Calculations on Cr2 Cs3 I9 (P63/mmc, No. 194) with r²SCAN+U+rVV10 yield a bulk over shear modulus of 1.93, a longitudinal sound speed of 2.18 km/s, a transverse sound speed of 1.21 km/s, a mean sound speed of 1.34 km/s, a Debye temperature of 117 K and a minimum lattice thermal conductivity of 0.22 W/(m K).
With r²SCAN, we obtain for LaMg2Sn2 (I4/mmm) (remark: metallic, and in good metals electrons carry most of the heat) a bulk over shear modulus of 2.38, a longitudinal sound speed of 3.98 km/s, a transverse sound speed of 2.07 km/s, a mean sound speed of 2.31 km/s, a Debye temperature of 230 K and a minimum lattice thermal conductivity of 0.50 W/(m K).
Calculations on Cl1 H2 Lu1 O2 (Pnma, No. 62) with r²SCAN+rVV10 yield a bulk over shear modulus of 1.70, a longitudinal sound speed of 4.40 km/s, a transverse sound speed of 2.52 km/s, a mean sound speed of 2.80 km/s, a Debye temperature of 373 K and a minimum lattice thermal conductivity of 1.0 W/(m K).
With r²SCAN, we obtain for Fe4Co3 (C2/m) (remark: metallic, and in good metals electrons carry most of the heat) a bulk over shear modulus of 1.79, a longitudinal sound speed of 6.42 km/s, a transverse sound speed of 3.63 km/s, a mean sound speed of 4.04 km/s, a Debye temperature of 533 K and a minimum lattice thermal conductivity of 1.5 W/(m K).
Calculations on Ni1 Ru1 Sr2 Zn6 (R-3m, No. 166) with r²SCAN (remark: metallic, and in good metals electrons carry most of the heat) yield a bulk over shear modulus of 2.62, a longitudinal sound speed of 4.13 km/s, a transverse sound speed of 2.07 km/s, a mean sound speed of 2.33 km/s, a Debye temperature of 254 K and a minimum lattice thermal conductivity of 0.62 W/(m K).
Calculations on Ba1 Ga2 Ge2 O8 (P21/c, No. 14) with r²SCAN yield a bulk over shear modulus of 2.43, a longitudinal sound speed of 4.75 km/s, a transverse sound speed of 2.45 km/s, a mean sound speed of 2.74 km/s, a Debye temperature of 325 K and a minimum lattice thermal conductivity of 0.85 W/(m K).
With r²SCAN, we obtain for Ca2 In3 Mg1 Rh2 (Cm, No. 8) (remark: metallic, and in good metals electrons carry most of the heat) a bulk over shear modulus of 2.26, a longitudinal sound speed of 4.06 km/s, a transverse sound speed of 2.15 km/s, a mean sound speed of 2.40 km/s, a Debye temperature of 254 K and a minimum lattice thermal conductivity of 0.59 W/(m K).
With r²SCAN, we obtain for Cu3Au-type La3In (remark: metallic, and in good metals electrons carry most of the heat) a bulk over shear modulus of 1.56, a longitudinal sound speed of 3.16 km/s, a transverse sound speed of 1.86 km/s, a mean sound speed of 2.06 km/s, a Debye temperature of 192 K and a minimum lattice thermal conductivity of 0.37 W/(m K).